Calculated properties

| Compound | Symmetry | Case | Functional | Remark | Result |
|---|---|---|---|---|---|
| GeTe₄Tl₂Zn | I4̄2m | - | r2SCAN+rVV10 | - | cell volume per atom 30.4 Å³/atom |
| MnO₁₂TiV₄ | C2 | - | r2SCAN+U | - | first-order pressure coefficient of the electronic gap -10.4 meV/GPa; theoretical band-gap deformation potential dE_g/d ln V 0.50 eV; theoretical slope of the minimum direct gap vs. ln(V/V0) 0.50 eV; d ln M/d ln V 0.08; B 48.5 GPa |
| ZnGe₀.₁₂₅Sn₀.₈₇₅P₂ | I4̄2d | configurationally random alloy | HSE06 | - | theoretical band gap with SOC 1.67 eV |
| Sc₂O₃ (scandium(III) oxide) | Ia3̄ | diffusion of interstitial molybdenum, bixbyite, +2 charge state, unpaired electrons: 2 | r2SCAN | - | three-dimensional migration energy 2.47 eV |
| ZnPdScO4 | C2/c | at 300 K | r2SCAN | - | lattice thermal conductivity along the a axis 22 W/(m·K); phonon thermal conductivity along b 20 W/(m·K); lattice thermal conductivity κl in the c direction 20 W/(m·K) |
| In₉Ni₅Pd | P31m | - | PBEsol | - | lowest zone-centre optic mode frequency (negative when imaginary) 48.62 cm⁻¹ |
| Cu₂GaInS₄ | I4̄ | tin substitutional on indium | DD-RSH-CAM | - | (+/0) charge transition level above the VBM 1.80 eV; (+/0) charge transition level below the CBM 0.43 eV; (0/-) charge transition level above the VBM 2.04 eV; (0/-) charge transition level below the CBM 0.19 eV |
| Ti2TaPtN | P4/mmm | - | r2SCAN | - | magnetization 0.16 T; spin polarization ratio at the Fermi level 38 % |
| Ca2MgPd3Sb4 | P-4m2 | - | r2SCAN | - | cell volume per atom 23.2 Å³/atom |
| ScInWO6 | P-31c | - | MACE-MPA-0+D3(BJ) (machine-learned potential) | - | B0 156 GPa |
| SiTe₂ (silicon ditelluride) | I4̄2d | - | r2SCAN+SOC | The undoped crystal's own electrons and holes change the coefficient by 10 μV/K or more up to 10¹⁸ per cm³ at 900 K, and the second set's often at heavier doping and lower temperature too. Those values hang on the gap, and on giving electrons and holes the same relaxation time. r2SCAN usually makes a gap too narrow. HSE06 gives these bands a gap of 1.35 eV | intrinsic Seebeck coefficient at 600 K -97 uV/K; intrinsic Seebeck coefficient at 900 K -122 uV/K |
| Nb₃Ta₂Zr | P4/mmm | - | r2SCAN | - | DOS at the Fermi level (SOC included) 1.55 per eV per atom; cohesive energy including spin-orbit coupling 6.56 eV atom⁻¹ |